When PaO(OH)Se in P21/m is calculated with r2SCAN, the electron density of states mass is 16 m_e, the effective density of conduction states at 300 K is 1.7e+21 per cm³, the distance to the next conduction band is 0.00 eV, the hole mass is 0.48 m_e, the hole density of states mass is 0.82 m_e and the effective density of valence states at 300 K is 1.8e+19 per cm³. When CuZn2(AsO4)2 in P-1 is calculated with r2SCAN, the electron density of states mass is 15 m_e, the effective density of conduction states at 300 K is 1.4e+21 per cm³, the distance to the next conduction band of its spin is 1.48 eV, the hole mass is 7.4 m_e, the hole density of states mass is 9.8 m_e and the effective density of valence states at 300 K is 7.7e+20 per cm³. We ran r2SCAN+rVV10 on InGaPaCl6 in P-31c and found that its electron density of states mass is 15 m_e, its effective density of conduction states at 300 K is 1.4e+21 per cm³, its distance to the next conduction band of its spin is 0.00 eV, its distance to the conduction bottom of the other spin is 0.36 eV, its hole density of states mass is 20 m_e and its effective density of valence states at 300 K is 2.3e+21 per cm³. We ran r2SCAN+U on FeTi4(PO4)6 in P-1 and found that its electron density of states mass is 16 m_e, its effective density of conduction states at 300 K is 1.7e+21 per cm³, its distance to the next conduction band of its spin is 0.00 eV, its distance to the conduction bottom of the other spin is 0.01 eV, its hole density of states mass is 15 m_e and its effective density of valence states at 300 K is 1.5e+21 per cm³. We ran r2SCAN+rVV10 on C18H15NO3 in P-1 and found that its electron density of states mass is 3.2 m_e, its effective density of conduction states at 300 K is 1.4e+20 per cm³, its distance to the next conduction band is 0.15 eV, its hole mass is 5.2 m_e, its hole density of states mass is 5.0 m_e and its effective density of valence states at 300 K is 2.8e+20 per cm³. We ran r2SCAN on SrCu3Zr4O12 in Im-3 and found that its electron density of states mass is 10 m_e, its effective density of conduction states at 300 K is 8.4e+20 per cm³, its distance to the next conduction band of its spin is 0.00 eV, its hole mass is 3.4 m_e, its hole density of states mass is 7.3 m_e and its effective density of valence states at 300 K is 5e+20 per cm³. When RbFe2S3 in Cmcm is calculated with r2SCAN, the electron density of states mass is 14 m_e, the effective density of conduction states at 300 K is 1.2e+21 per cm³, the distance to the next conduction band of its spin is 0.00 eV, the hole mass is 6.3 m_e, the hole density of states mass is 8.1 m_e and the effective density of valence states at 300 K is 5.7e+20 per cm³. We ran r2SCAN+rVV10 on Ag2NpBr5 in P1 and found that its electron density of states mass is 11 m_e, its effective density of conduction states at 300 K is 8.8e+20 per cm³, its distance to the next conduction band of its spin is 0.01 eV, its distance to the conduction bottom of the other spin is 0.26 eV, its hole mass is 8.9 m_e and its hole density of states mass is 7.3 m_e. We ran r2SCAN on Al2MoO6 in P42/mnm and found that its electron density of states mass is 1.3 m_e, its effective density of conduction states at 300 K is 3.6e+19 per cm³, its distance to the next conduction band is 0.85 eV, its hole mass is 1.7 m_e, its hole density of states mass is 1.7 m_e and its effective density of valence states at 300 K is 5.8e+19 per cm³. We ran r2SCAN+rVV10 on K3FeAs2 in Ibam and found that its electron density of states mass is 4.4 m_e, its effective density of conduction states at 300 K is 2.3e+20 per cm³, its distance to the next conduction band of its spin is 0.00 eV, its hole mass is 1.4 m_e, its hole density of states mass is 2.6 m_e and its effective density of valence states at 300 K is 1e+20 per cm³. We ran r2SCAN+rVV10 on K2SiP2 in Ibam and found that its electron density of states mass is 1.3 m_e, its effective density of conduction states at 300 K is 3.8e+19 per cm³, its distance to the next conduction band is 0.17 eV, its hole mass is 1.1 m_e, its hole density of states mass is 1.8 m_e and its effective density of valence states at 300 K is 5.9e+19 per cm³. We ran r2SCAN+rVV10 on C6H6CdCl2N4 in P21/c and found that its electron density of states mass is 17 m_e, its effective density of conduction states at 300 K is 1.7e+21 per cm³, its distance to the next conduction band is 0.00 eV, its hole mass is 23 m_e, its hole density of states mass is 18 m_e and its effective density of valence states at 300 K is 1.9e+21 per cm³. We ran r2SCAN+rVV10 on CsRb2NbTe4 in I-42m and found that its electron density of states mass is 0.94 m_e, its effective density of conduction states at 300 K is 2.3e+19 per cm³, its distance to the next conduction band is 0.02 eV, its hole mass is 1.1 m_e, its hole density of states mass is 0.98 m_e and its effective density of valence states at 300 K is 2.4e+19 per cm³. We ran r2SCAN+rVV10 on Ba2BeSb2 in Ibam and found that its electron density of states mass is 0.55 m_e, its effective density of conduction states at 300 K is 1e+19 per cm³, its distance to the next conduction band is 0.10 eV, its hole mass is 0.54 m_e, its hole density of states mass is 1.5 m_e and its effective density of valence states at 300 K is 4.5e+19 per cm³. We ran r2SCAN+rVV10 on C6H9BrN2O6P2 in P-1 and found that its electron density of states mass is 10 m_e, its effective density of conduction states at 300 K is 8.4e+20 per cm³, its distance to the next conduction band is 0.18 eV, its hole mass is 7.3 m_e, its hole density of states mass is 8.0 m_e and its effective density of valence states at 300 K is 5.7e+20 per cm³. When BiF5 (bismuth(V) fluoride) in C2/c is calculated with r2SCAN+rVV10, the electron density of states mass is 0.96 m_e, the effective density of conduction states at 300 K is 2.4e+19 per cm³, the distance to the next conduction band is 1.24 eV, the hole mass is 14 m_e, the hole density of states mass is 30 m_e and the effective density of valence states at 300 K is 4.1e+21 per cm³. When Ba4YSbO8 in Cmmm is calculated with r2SCAN, the electron density of states mass is 0.57 m_e, the effective density of conduction states at 300 K is 1.1e+19 per cm³, the distance to the next conduction band is 0.74 eV, the hole mass is 5.6 m_e, the hole density of states mass is 5.9 m_e and the effective density of valence states at 300 K is 3.6e+20 per cm³. We ran r2SCAN+rVV10 on CsTl2ClF2 in P21/m and found that its electron density of states mass is 1.6 m_e, its effective density of conduction states at 300 K is 5.3e+19 per cm³, its distance to the next conduction band is 0.28 eV, its hole mass is 2.1 m_e, its hole density of states mass is 3.7 m_e and its effective density of valence states at 300 K is 1.8e+20 per cm³. We ran r2SCAN+U+rVV10 on TlFeCl4 in P21/m and found that its electron density of states mass is 17 m_e, its effective density of conduction states at 300 K is 1.7e+21 per cm³, its distance to the next conduction band of its spin is 0.00 eV, its hole mass is 3.4 m_e, its hole density of states mass is 5.6 m_e and its effective density of valence states at 300 K is 3.3e+20 per cm³. When Pt5In2S6 in P21/c is calculated with r2SCAN, the electron density of states mass is 2.0 m_e, the effective density of conduction states at 300 K is 7.3e+19 per cm³, the distance to the next conduction band is 0.00 eV, the hole mass is 0.23 m_e, the hole density of states mass is 0.25 m_e and the effective density of valence states at 300 K is 3.2e+18 per cm³. We ran r2SCAN+rVV10 on TlThBr5 in Immm and found that its electron density of states mass is 2.4 m_e, its effective density of conduction states at 300 K is 9.2e+19 per cm³, its distance to the next conduction band is 0.27 eV, its hole mass is 0.82 m_e, its hole density of states mass is 1.9 m_e and its effective density of valence states at 300 K is 6.6e+19 per cm³. We ran r2SCAN+U+rVV10 on TlAg2MoCl6 in R-3 and found that its electron density of states mass is 2.9 m_e, its effective density of conduction states at 300 K is 1.2e+20 per cm³, its distance to the next conduction band of its spin is 0.02 eV, its hole mass is 6.0 m_e, its hole density of states mass is 8.0 m_e and its effective density of valence states at 300 K is 5.7e+20 per cm³. We ran r2SCAN+rVV10 on C11H9N3 in P-1 and found that its electron density of states mass is 7.5 m_e, its effective density of conduction states at 300 K is 5.1e+20 per cm³, its distance to the next conduction band is 0.08 eV, its hole mass is 19 m_e, its hole density of states mass is 11 m_e and its effective density of valence states at 300 K is 9.7e+20 per cm³. When Aurivillius-phase lead bismuth niobate in Cmc21 is calculated with r2SCAN, the electron density of states mass is 2.5 m_e, the effective density of conduction states at 300 K is 1e+20 per cm³, the distance to the next conduction band is 0.01 eV, the hole mass is 1.6 m_e, the hole density of states mass is 3.7 m_e and the effective density of valence states at 300 K is 1.8e+20 per cm³. When Cs3RbCu2P2 in Pm is calculated with r2SCAN+rVV10, the electron density of states mass is 0.40 m_e, the effective density of conduction states at 300 K is 6.3e+18 per cm³, the distance to the next conduction band is 0.61 eV, the hole mass is 1.4 m_e, the hole density of states mass is 1.4 m_e and the effective density of valence states at 300 K is 4.4e+19 per cm³. We ran r2SCAN+U on Li2MnTiO4 in I-4m2 and found that its electron density of states mass is 2.9 m_e, its effective density of conduction states at 300 K is 1.3e+20 per cm³, its distance to the next conduction band of its spin is 0.86 eV, its hole mass is 6.7 m_e, its hole density of states mass is 5.6 m_e and its effective density of valence states at 300 K is 3.4e+20 per cm³. When Na4BaBr6 in Cmcm is calculated with r2SCAN+rVV10, the electron density of states mass is 1.9 m_e, the effective density of conduction states at 300 K is 6.6e+19 per cm³, the distance to the next conduction band is 0.00 eV, the hole mass is 3.0 m_e, the hole density of states mass is 2.8 m_e and the effective density of valence states at 300 K is 1.2e+20 per cm³. We ran r2SCAN+rVV10 on β-silver tetraiodomercurate(II) and found that its electron density of states mass is 0.26 m_e, its effective density of conduction states at 300 K is 3.3e+18 per cm³, its distance to the next conduction band is 2.13 eV, its hole mass is 0.91 m_e, its hole density of states mass is 1.8 m_e and its effective density of valence states at 300 K is 5.9e+19 per cm³. We ran r2SCAN on luzonite-type InGa3P4 in P-43m and found that its electron density of states mass is 0.17 m_e, its effective density of conduction states at 300 K is 1.7e+18 per cm³, its distance to the next conduction band is 0.26 eV, its hole mass is 0.47 m_e, its hole density of states mass is 1.6 m_e and its effective density of valence states at 300 K is 4.9e+19 per cm³. When C11H15LaO10 in P-1 is calculated with r2SCAN+rVV10, the electron density of states mass is 8.1 m_e, the effective density of conduction states at 300 K is 5.8e+20 per cm³, the distance to the next conduction band is 0.15 eV, the hole density of states mass is 17 m_e, the effective density of valence states at 300 K is 1.8e+21 per cm³ and the distance to the next valence band is 0.39 eV. When Sr3GeO in Imma is calculated with r2SCAN+rVV10, the electron density of states mass is 0.32 m_e, the effective density of conduction states at 300 K is 4.5e+18 per cm³, the distance to the next conduction band is 0.00 eV, the hole mass is 0.19 m_e, the hole density of states mass is 0.23 m_e and the effective density of valence states at 300 K is 2.7e+18 per cm³. We ran r2SCAN+U on CaMg14TiO16 in P4/mmm and found that its electron density of states mass is 0.37 m_e, its effective density of conduction states at 300 K is 5.5e+18 per cm³, its distance to the next conduction band of its spin is 0.51 eV, its hole mass is 48 m_e, its hole density of states mass is 17 m_e and its effective density of valence states at 300 K is 1.7e+21 per cm³.